compound, space group, method, result
Sr2Mo3O8 (strontium molybdenum oxide), C2/m, DFT-r2SCAN, refractive index at 589 nm 2.026; refractive index at 193 nm 2.330; extinction coefficient at 193 nm 0.724
RaNbF6 (radium niobium fluoride), C2/m, r²SCAN shifted to the HSE06 gap, refractive index at 589 nm (at 36° from c) 1.57; refractive index at 589 nm (along b) 1.58; refractive index at 589 nm (at 47° from a) 1.60
Li2CuTaSe4 (lithium copper tantalum selenide), P-42m, r²SCAN+rVV10 shifted to the HSE06 gap, refractive index at 589 nm (across c) 2.28; refractive index at 589 nm (along c) 2.48
SrMoSbO6, P-31c, r²SCAN+U shifted to the HSE06 gap, refractive index at 589 nm (across c) 2.26; refractive index at 589 nm (along c) 2.05
Ba5Sb2O10, Cmc21, r²SCAN shifted to the HSE06 gap, refractive index at 589 nm (along a) 1.91; refractive index at 589 nm (along b) 1.93; refractive index at 589 nm (along c) 1.97
Bi4V2O11 (bismuth vanadium oxide), P1, r²SCAN+rVV10 shifted to the HSE06 gap, refractive index at 589 nm (at 22° from c) 2.17; refractive index at 589 nm (nearly perpendicular to the ac plane) 2.19; refractive index at 589 nm (at 36° from a) 2.27
BaHgP2O7, P-1, r²SCAN shifted to the HSE06 gap, refractive index at 589 nm (at 14° from b) 1.75; refractive index at 589 nm (at 18° from c) 1.76; refractive index at 589 nm (at 25° from a) 1.80
C21H25NO6, P1, r²SCAN+rVV10 shifted to the HSE06 gap, refractive index at 589 nm (at 29° from c) 1.61; refractive index at 589 nm (at 21° from a) 1.70; refractive index at 589 nm (at 51° from b) 1.79
Rb2HgPdCl6, I4/mmm, r²SCAN+rVV10 shifted to the HSE06 gap, refractive index at 589 nm (across c) 2.43; refractive index at 589 nm (along c) 3.69
Rb3Tl3CoF8 (rubidium thallium cobalt fluoride), R-3m, r²SCAN+U shifted to the HSE06 gap, refractive index at 589 nm (across c) 1.70; refractive index at 589 nm (along c) 1.68
Ba3SrCl4F4, P4mm, r²SCAN shifted to the HSE06 gap, refractive index at 589 nm (across c) 1.70; refractive index at 589 nm (along c) 1.69
Ca2OClF, C2/m, r²SCAN shifted to the HSE06 gap, refractive index at 589 nm (at 17° from c) 1.65; refractive index at 589 nm (along b) 1.69; refractive index at 589 nm (at 56° from a) 1.70
C17H14CoN2O4, P-1, r²SCAN+rVV10 shifted to the HSE06 gap, refractive index at 589 nm (along a) 1.61; refractive index at 589 nm (at 25° from b) 1.96; refractive index at 589 nm (at 23° from c) 2.08
ZnAuO2, P-1, r²SCAN shifted to the HSE06 gap, refractive index at 589 nm (at 35° from a) 2.41; refractive index at 589 nm (at 32° from b) 2.81; refractive index at 589 nm (at 31° from c) 3.20
Zn4InGaO7 (zinc indium gallium oxide), P63/mmc, r²SCAN shifted to the HSE06 gap, refractive index at 589 nm (across c) 1.99; refractive index at 589 nm (along c) 1.98
YScH2Cl4, P-6m2, r²SCAN+rVV10 shifted to the HSE06 gap, refractive index at 589 nm (across c) 2.15; refractive index at 589 nm (along c) 1.96
C14H10N2O, P21, r²SCAN+rVV10 shifted to the HSE06 gap, refractive index at 589 nm (at 34° from c) 2.03; refractive index at 589 nm (along b) 2.03; refractive index at 589 nm (at 32° from a) 2.15
C9H6Cu3O9, P21/m, r²SCAN+rVV10 shifted to the HSE06 gap, refractive index at 589 nm (at 24° from a) 1.58; refractive index at 589 nm (at 30° from c) 1.94; refractive index at 589 nm (along b) 1.95
Rb2HfS4 (rubidium hafnium sulfide), Pbca, r²SCAN+rVV10 shifted to the HSE06 gap, refractive index at 589 nm (along a) 2.37; refractive index at 589 nm (along b) 2.27; refractive index at 589 nm (along c) 2.18
Pb4SeCl6, Cm, r²SCAN+rVV10 shifted to the HSE06 gap, refractive index at 589 nm (at 51° from a) 2.51; refractive index at 589 nm (along b) 2.53; refractive index at 589 nm (at 20° from c) 2.58
Rb2KF6, Pm, r²SCAN shifted to the HSE06 gap, refractive index at 589 nm (along a) 1.35; refractive index at 589 nm (along b) 1.35; refractive index at 589 nm (perpendicular to the ab plane) 1.98
CsDyGeI6, P312, r²SCAN+rVV10 shifted to the HSE06 gap, refractive index at 589 nm (across c) 2.21; refractive index at 589 nm (along c) 2.12
C14H20O2, P-1, r²SCAN+rVV10 shifted to the HSE06 gap, refractive index at 589 nm (at 45° from a) 1.55; refractive index at 589 nm (at 40° from b) 1.75; refractive index at 589 nm (at 39° from c) 1.85
sodium lanthanum sulfate, P-1, r²SCAN shifted to the HSE06 gap, refractive index at 589 nm (at 24° from c) 1.63; refractive index at 589 nm (at 32° from b) 1.65; refractive index at 589 nm (at 7° from a) 1.67